Simulation summary

AgInTe2 (I-42d), on the r2SCAN+rVV10 structure
functional: r2SCAN+rVV10 with independent particles and G0W0's gap
electronic permittivity: 9.00
expt.: electronic permittivity 6.48 (300 K, E perpendicular to [111])

Sr2ZnRhO6 (P21/c)
functional: r2SCAN
Curie Weiss temperature: -157 K

CaLaY2Te4 (Imma), Imma site ordering, fraction of unlike pairs = 46%
functional: optB86b-vdW
density of states within about 0.4 eV of the Fermi level: 0.562 states/eV per atom

SrRhCuIn (R3m)
functional: r2SCAN
unscreened plasma energy of free electrons: 5.12 eV
least unscreened plasma energy over polarisations: 2.93 eV
lowest plasmon: 11.07 eV
plasmonic quality −ε1/ε2 at 633 nm: 0.43
sunlight absorbed by an opaque piece: 40 %
daylight through a 10 nm film: 43 %

Ga4Sb3As (I-42m)
functional: r2SCAN and r2SCAN+rVV10
highest polar longitudinal frequency: 255 cm-1

MgZnGa (C2/m), (110) surface, 11.1 Å film
functional: r2SCAN
remark: doubtful
density of states within about 0.2 eV of the Fermi level: 0.305 states/eV per atom

Rb2FeNpO6 (Fm-3m)
functional: r2SCAN+U
energy above hull: 129 meV/atom
density: 6.71 g/cm³

Cd2ZnSTe2 (I-4m2)
functional: r2SCAN
density: 5.410 g/cm³
mean distance to the nearest neighbour: 2.617 Å
lattice constant a: 4.374 Å
lattice constant c: 18.52 Å
mean distance from the Zn site to its 4 nearest neighbours: 2.650 Å

Cd(0001)/GaN(10−10) stack
functional: r2SCAN+rVV10 with HSE06 band edges
electron barrier: 1.22 eV

melt-quenched amorphous Se64Sb22As14
functional: r2SCAN+rVV10
remark: a learned potential made the glass
harmonic heat capacity (500 K): 0.280 J/(g K)
harmonic heat capacity (600 K): 0.281 J/(g K)

CaTiPd6 (P4/mmm)
functional: r2SCAN
reflectance (450 nm): 54 %
reflectance (550 nm): 57 %
reflectance (633 nm): 66 %
reflectance (650 nm): 66 %

Ti2Pt2GeSi (Pm)
functional: r2SCAN
hole mass (along b): 1.1 m_e
hole mass (at 2° from a): 1.2 m_e
hole mass (at 2° from the normal to the ab plane): 1.3 m_e

MnFeCo (P-3m1)
functional: r2SCAN
density: 7.80 g/cm³
cohesive energy: 4.24 eV/atom
states at Fermi level: 0.77 per eV per atom

Ti2Pt3S5Se5 (P1), Sc(Ti) center (next to 3 S and 3 Se), on 1 of 4 sublattice sites
functional: r2SCAN+D3(BJ)
lattice constant a: 3.604 Å
lattice constant b: 8.277 Å
lattice constant c: 10.96 Å
mean distance from the doped site to its 6 nearest neighbours: 2.599 Å
change in volume per atom: -1.075 %

Y3RhIr2Sn3 (P-62m)
functional: r2SCAN
interband ε2 (0.5 eV): 50
interband ε2 (0.75 eV): 21
interband ε2 (1 eV): 16
interband ε2 (1.25 eV): 15
interband ε2 (1.5 eV): 18
interband ε2 (2 eV): 14

Ti2PdN (P63/mmc)
functional: PBEsol
formation energy: -1.26 eV per atom

V4O9 (Pnma)
functional: r2SCAN
net magnetic moment: 0.15 μB per atom

Zn2TeSe (R3m), Al on Zn's site, site 3a at 0 0 0
functional: r2SCAN+rVV10 with HSE06 band edges
transition level above valence band (+1/0): 1.53 eV
transition level below conduction band (+1/0): 0.02 eV

indium gallium zinc oxide (ZnInGaO4) (R3m)
functional: derived from AMSET without the carriers' screening of phonons (r2SCAN's bands fitted to HSE06's, with spin-orbit coupling), and from the phonons' Boltzmann equation (r2SCAN)
peak figure of merit with electrons at 900 K for the lattice scaled from 300 K: 0.0361

Ca4Cu3TiO9 (Ima2)
functional: r2SCAN+U
net magnetic moment: 0.00 μB per atom

BiSbTe2S (R3m)
functional: r2SCAN+rVV10
calculated least direct gap with spin-orbit coupling: 0.08 eV

melt-quenched amorphous Se62As38
functional: r2SCAN+rVV10
remark: a learned potential made the glass
density: 4.422 g/cm³
Young's modulus: 14.038 GPa
mean coordination: 2.377
mean bond length: 2.424 Å
formation energy: -0.031 eV/atom

KLi2Sb (Fm-3m)
functional: HSE06
elastic constant C44: 8.40 GPa
Poisson's ratio (Hill average): 0.287
longitudinal speed of sound in a polycrystal: 3.761 km/s
transverse speed of sound in a polycrystal: 2.057 km/s
elastic Debye temperature: 239.5 K

Y6Sn2AsTe3 (C2/m)
functional: r2SCAN+rVV10
interband ε2 (0.5 eV): 2.1
interband ε2 (0.75 eV): 4.2
interband ε2 (1 eV): 7.4
interband ε2 (1.25 eV): 11
interband ε2 (1.5 eV): 12
interband ε2 (2 eV): 10